r2SCAN+SOC run on Ti2WMo3C6 (P-3m1) finished: DOS near EF (about ±0.4 eV) = 0.443 states/eV per atom